With r²SCAN+D4, we obtain for monoclinic GeH3Br (space group #14) a calculated density of 2.95 g/cm3 and a decomposition energy (negative if stable) of 46 meV/atom.
With r²SCAN, we obtain for hexagonal ScWB4 (space group #191) a calculated density of 8.21 g/cm3, a crystal binding energy relative to isolated atoms of 6.76 eV atom⁻¹ and a density of states at the Fermi energy of 0.26 per eV per atom.
Calculations on orthorhombic K3AlBi2 (space group #72) with r²SCAN+rVV10 yield a calculated density of 3.98 g/cm3, a decomposition energy (negative if stable) of -6 meV/atom and a crystal binding energy relative to isolated atoms of 2.39 eV atom⁻¹.
Calculations on orthorhombic BaB2C4 (space group #38) with r²SCAN yield a calculated density of 3.66 g/cm3, a decomposition energy (negative if stable) of 10 meV/atom, a crystal binding energy relative to isolated atoms of 6.70 eV atom⁻¹ and a density of states at the Fermi energy of 0.01 per eV per atom.
With r²SCAN, we obtain for tetragonal CaPd2Si2 (space group #139) a calculated density of 5.91 g/cm3, a crystal binding energy relative to isolated atoms of 4.74 eV atom⁻¹ and a density of states at the Fermi energy of 0.51 per eV per atom.
Calculations on monoclinic Br2ClF (space group #11) with r²SCAN+rVV10 yield a calculated density of 3.52 g/cm3, a decomposition energy (negative if stable) of 73 meV/atom and a crystal binding energy relative to isolated atoms of 1.61 eV atom⁻¹.
Calculations on tetragonal YAgAs (space group #129) (non-spin-polarized) with r²SCAN yield a calculated density of 6.63 g/cm3, a crystal binding energy relative to isolated atoms of 4.39 eV atom⁻¹ and a density of states at the Fermi energy of 0.159 per eV per atom.
Calculations on Lu2O2Te (space group I4/mmm) with GGA-PBE yield a calculated density of 9.17 g/cm3, a decomposition energy (negative if stable) of -49 meV/atom and a crystal binding energy relative to isolated atoms of 6.24 eV atom⁻¹.
Calculations on orthorhombic FeO(OH) (space group #43) with r²SCAN+U yield a calculated density of 4.47 g/cm3. As measured, FeO(OH) (goethite (α), Pnma) has a density of 4.28 g/cm³.
Calculations on triclinic SrBiCo2O6 (space group #1) with r²SCAN yield a calculated density of 7.48 g/cm3, a decomposition energy (negative if stable) of 116 meV/atom and a crystal binding energy relative to isolated atoms of 4.65 eV atom⁻¹.
Calculations on Ba2SrN3H3 (space group I4mm) with r²SCAN yield a calculated density of 4.58 g/cm3, a decomposition energy (negative if stable) of 21 meV/atom and a crystal binding energy relative to isolated atoms of 3.77 eV atom⁻¹.
Calculations on LiBeAs (space group R3m) with r²SCAN yield a calculated density of 3.69 g/cm3, a decomposition energy (negative if stable) of 42 meV/atom and a crystal binding energy relative to isolated atoms of 3.29 eV atom⁻¹. Experimentally, LiBeAs (ZrSiS type, P4/nmm) has a density of 3.41 g/cm³ (single crystal).